Computed values

ZrHfNbN3 [P3m1] (-2.25% biaxial strain in the (0001) plane) was studied in r2SCAN meta-GGA, where its (0001) out-of-plane strain equals 2.123 %. Sr₂LaFe₃O₉ [P3̄m1] (-1% biaxial strain parallel to (0001)) was studied in r2SCAN meta-GGA, where its (0001) out-of-plane strain equals 0.562 %. HfPtS₄ [P3̄m1] (+1% biaxial strain parallel to (0001)) was studied in HSE06+D3, where its (0001) out-of-plane strain equals -0.793 %. Within r2SCAN+D3(BJ), ordered In₀.₇₅Ga₀.₂₅Se [R3m] (+1.5% biaxial strain parallel to (0001)) is found to have a (0001) out-of-plane strain of -1.109 %. MgCd₃SSe₃ [P3m1] (-3% biaxial strain parallel to (0001)) was studied in HSE06 hybrid DFT, where its (0001) out-of-plane strain equals 2.611 %. ordered Sn₀.₅Ge₀.₅ [R3̄m] (+2% biaxial strain parallel to (0001)) was studied in r2SCAN meta-GGA, where its (0001) out-of-plane strain equals -1.019 %. Within HSE06 hybrid DFT, In₅Al₂P₄As₃ [R3m] (+1.6% biaxial strain parallel to (0001)) is found to have a (0001) out-of-plane strain of -0.855 %.